Simulation summary

Calculations on Cu2MgO8P2 (P1, No. 1) with r2SCAN yield a square root of the per-axis mean-square displacement (MSD) of Cu at 0 K of 0.043 Å, a square root of the per-axis mean-square displacement (MSD) of Mg at 0 K of 0.052 Å, a square root of the per-axis mean-square displacement (MSD) of P at 0 K of 0.039 Å and a square root of the per-axis mean-square displacement (MSD) of O at 0 K of 0.056 Å. Calculations on Fe3O14P4Sr (P2_1/c, No. 14) with r2SCAN+U yield a square root of the per-axis mean-square displacement (MSD) of Sr at 0 K of 0.043 Å, a square root of the per-axis mean-square displacement (MSD) of Fe at 0 K of 0.043 Å, a square root of the per-axis mean-square displacement (MSD) of P at 0 K of 0.040 Å and a square root of the per-axis mean-square displacement (MSD) of O at 0 K of 0.057 Å. With r2SCAN+rVV10, we obtain for CS3Tl2 (C2/c, No. 15) a square root of the per-axis mean-square displacement (MSD) of Tl at 0 K of 0.049 Å, a square root of the per-axis mean-square displacement (MSD) of C at 0 K of 0.062 Å and a square root of the per-axis mean-square displacement (MSD) of S at 0 K of 0.064 Å. Calculations on AgBi2ClS3 (P2_1/m, No. 11) with r2SCAN yield a square root of the per-axis mean-square displacement (MSD) of Ag at 0 K of 0.057 Å, a square root of the per-axis mean-square displacement (MSD) of Bi at 0 K of 0.039 Å, a square root of the per-axis mean-square displacement (MSD) of S at 0 K of 0.055 Å and a square root of the per-axis mean-square displacement (MSD) of Cl at 0 K of 0.063 Å.